First-principles data

compound & space group & theory & enthalpy of formation [eV/atom] \\
\hline
Ba4Cu3MnO12 & Im-3m & r2SCAN & -1.69 \\